formula	symmetry	functional	remark	result
tetragonal Lu4CS3	I4/mmm, no. 139	DFT (PBEsol)	-	cell volume (16 atoms) 285.4 Å³
orthorhombic GeS2	Fdd2, no. 43	MS2	it relaxed far from the starting structure	conventional cell volume (Z = 24) 2035 Å³
tetragonal Ir2CaSiP	I4mm, no. 107	HISS	-	volume of the conventional unit cell 158.4 Å³; number of atoms in the cell 10
CdHg2Te3	Cmc21	DFT (PBEsol)	-	unit-cell volume 828.2 Å³; number of atoms in the cell 24
monoclinic Al3In2P2As3	Cm, no. 8	DFT (PBE)	-	conventional cell volume 491.1 Å³; number of atoms in the cell 20
LiSbS2	I41/amd	PET-MAD-S 1.6 (machine-learned potential)	-	unit cell volume (16 atoms) 324.0 Å³
orthorhombic HgZn3Se4	Pmm2, no. 25	DFT (PBEsol)	-	unit cell volume 191.0 Å³; number of formula units Z 1
CsKBr2	Fm-3m	LAK	-	unit cell volume (16 atoms) 584.8 Å³
cubic GaZnSc2	Fm-3m, no. 225	r2SCAN meta-GGA	-	unit cell volume 295.6 Å³; number of formula units Z 4
open-framework Si (Si24)	Cmcm, no. 63	PET-MAD-S 1.6 (machine-learned potential)	-	volume of the conventional unit cell (24 atoms) 523.3 Å³; volume per atom 21.80 Å³
orthorhombic MoTi3Si4	Pmmm, no. 47	DFT (PBEsol)	-	cell volume V 113.0 Å³; number of atoms in the cell 8; volume per atom 14.13 Å³
Sb7Te	R3m	r2SCAN+rVV10	-	volume of the unit cell (hexagonal axes, 72 atoms) 2272 Å³